Calculated properties

According to rev-vdW-DF2, LaClAt₂ in R3m has a volume of the conventional unit cell (hexagonal axes) of 468.3 Å³, a number of formula units Z of 3 and a volume per atom of 39.02 Å³.
At the PET-OMAD-S (machine-learned potential) level, Sn₂Au₃Ag₃ in P6̄m2 shows a unit-cell volume (8 atoms) of 146.4 Å³.
According to PBE+D3(BJ), In₄Te₂SeS in P3m1 has a unit cell volume of 250.9 Å³, a number of atoms in the cell of 8 and a volume per atom of 31.37 Å³.
According to r2SCAN+rVV10, B₁₄As₃P₁₁ in R3m has a cell volume (hexagonal axes) of 1011 Å³ and a number of formula units Z of 3.